Simulation summary

Task: estimate the HSE06 result for the Si(110) surface (P21/m) (9.7 Å thick hydrogen-passivated film).
Answer: centre-to-centre vertical distance between the film's highest and lowest atoms other than hydrogen 7.665 Å and smallest separation between two non-hydrogen atoms 2.296 Å